MACE-MPA-0 (machine-learned potential) predicts that ordered Si0.5Sn0.5 (010) (space group No. 58) (H-capped slab of thickness 12.7 Å) has a surface energy referenced to the bulk and molecular H2 of 0.156 J/m2.